NaCaTlPb (F-43m, cubic) | r2SCAN meta-GGA | average Bader volume of Na: 9.9 Å3 | average Bader volume of Ca: 16.0 Å3 | average Bader volume of Tl: 39.6 Å3 | average Bader volume of Pb: 47.9 Å3
LaIr6Si4 (P-6m2, hexagonal) | r2SCAN meta-GGA | average Bader volume of La: 18.1 Å3 | average Bader volume of Ir: 18.3 Å3 | average Bader volume of Si: 9.3 Å3
K2LiV5O14·5H2O (P-1, triclinic) | r2SCAN meta-GGA | average Bader volume of K: 20.4 Å3 | average Bader volume of Li: 3.2 Å3 | average Bader volume of V: 6.4 Å3 | average Bader volume of O: 15.5 Å3 | average Bader volume of H: 2.0 Å3
Gd3OSF5 (Pm, monoclinic) | r2SCAN meta-GGA | average Bader volume of Gd: 14.0 Å3 | average Bader volume of O: 12.3 Å3 | average Bader volume of S: 24.6 Å3 | average Bader volume of F: 12.8 Å3
LaAg8Ga4 (I4/mmm) | r2SCAN meta-GGA | average Bader volume of La: 22.2 Å3 | average Bader volume of Ag: 18.9 Å3 | average Bader volume of Ga: 15.7 Å3
Mn2Fe5SiB2 (P4/mbm) | r2SCAN meta-GGA | average Bader volume of Mn: 10.2 Å3 | average Bader volume of Fe: 10.7 Å3 | average Bader volume of Si: 11.4 Å3 | average Bader volume of B: 8.0 Å3
BaIrV2O8 (P-3, trigonal) | r2SCAN meta-GGA | average Bader volume of Ba: 24.3 Å3 | average Bader volume of Ir: 11.8 Å3 | average Bader volume of V: 7.8 Å3 | average Bader volume of O: 15.6 Å3
SrZnOS (strontium zinc oxysulfide) (P63mc, hexagonal) | r2SCAN meta-GGA | average Bader volume of Sr: 17.8 Å3 | average Bader volume of Zn: 13.1 Å3 | average Bader volume of O: 17.4 Å3 | average Bader volume of S: 28.3 Å3